Computed values

r2SCAN predicts that Pm$_2$PrLi$_3$Se$_6$ (C2/m) has a hole effective mass perpendicular to the ab plane of 0.34 m0, a b-axis hole mass m$_h$,b of 1.9 m0 and a hole effective mass along the a axis of 1.9 m0.
PBEsol+DMFT gives Ni$_2$Mn$_2$PtFe$_2$ (C2/m) a calculated energy band gap of 0.00 eV.
r2SCAN gives CsTl2YF6 (R-3) an energy separation between the two highest valence bands of 0.24 eV.
r2SCAN+rVV10 with HSE06 band edges gives a tungsten carbide (10$\bar{1}$0)/Si$_3$Ge(210) [diamond structure (310)] stack (remark: this method failed a lab check: a barrier's change between two metals on one substrate) a Φ$_{Bn}$ of 0.288 eV and a Φ$_{Bp}$ of 0.537 eV.
r2SCAN predicts that a small hole polaron in beta-VAgO$_3$ (Cm) has a self-trapping energy of 0.25 eV, an E$_t$ − E$_v$ of 0.64 eV and a lattice distortion energy of 0.39 eV.
r2SCAN+U+rVV10 predicts that FeNaI$_4$ (I$\bar{4}$) has a 3d-projected electron count per Fe site in the occupied bands of 6.1, a centroid of the occupied Fe 3d PDOS (E$_{VBM}$ = 0) of -5.33 eV, a 5p-projected electron count per I site in the occupied bands of 5.5 and a centroid of the occupied I 5p PDOS (E$_{VBM}$ = 0) of -1.21 eV.
PBEsol gives CrGe (P2$_1$3) (ε$_{biax}$ = +1.5% in the (001) plane) a minimum optical phonon frequency ω$_{min}$ at the Γ point (imaginary modes negative) of 128.6 1/cm.
r2SCAN with HSE06 band edges predicts that N on the O site (N$_{O}$) in ZnBa$_3$ON$_2$ (P4/mmm) has an E(−/0) - E$_{VBM}$ of 0.00 eV and an E$_{CBM}$ - E(−/0) of 1.29 eV.
r2SCAN gives AgNiSr$_3$ (C2/m) a heat of formation of -0.09 eV/atom.
r2SCAN predicts that Zn$_6$AgNi (P4/mmm) has a shear elastic modulus of 37.3 GPa, an elastic modulus (E) of 101 GPa, a negative ratio of transverse to axial strain of 0.35, a theoretical density of 8.49 g/cc, a bulk modulus of elasticity of 116 GPa and a universal anisotropy index A^U of 2.9.
r2SCAN predicts that Mn at the Ni position (Mn$_{Ni}$) in NiAs-type NiPo (1/16 substitution) has a lattice parameter along the a axis of 4.193 Å, a lattice parameter c of 5.394 Å, an avg. dopant–NN distance (8 neighbors) of 2.816 Å and a per-atom volume change ΔV/V$_0$ of 1.694 %.
TASK predicts that Cd$_4$SnTe$_5$ (R3m) has a harmonic mean of the directional hole effective masses of 0.811 m0.
r2SCAN gives Y3CuSiS7 (P63) a hole effective mass in the ab plane of 1.2 m0 and a hole effective mass along c of 4.3 m0.
r2SCAN predicts that the Se–C complex (Se$_{P}$–C$_{P}$) in zinc-blende InP (F$\bar{4}$3m) has a lowest calculated energy vs. the NN pair (charge 0, separation 5.91 Å) of 0.09 eV.
r2SCAN gives CdZr$_2$C (Cmcm) a calculated energy band gap of 0.00 eV.
HSE06 gives C at the O position (C$_{O}$) in a-O-Y (40 at.% Y, balance O) (arithmetic mean over sites) (remark: this method missed its lab check; a learned potential made the glass) a vertical defect level above E$_v$, charge state -2 to -1 of 2.68 eV and a vertical defect level below E$_c$, charge state -2 to -1 of 2.52 eV.